Calculated properties

1. ordered MgSnAs1.5P0.5 (space group C2), absolute temperature 300 K: r²SCAN+rVV10 third-order anharmonic force in classically sampled thermal configurations as a percent of the harmonic force 19, percent of heat-carrying phonon scattering due to four-phonon processes 9, percentage of κ_lat carried by phonon coherences 1
2. Y4PS3 (space group Pm-3m): DFT (r2SCAN) bare intraband plasma frequency ħω_p 5.74 eV, energy of the lowest-lying plasmon 2.33 eV, transparency window width above the plasmon energy 0.00 eV, plasmonic figure of merit −ε′/ε″ at 633 nm 2.5, absorptance averaged over the solar spectrum in the opaque limit 34 %, T_vis of a 10 nm film 85 %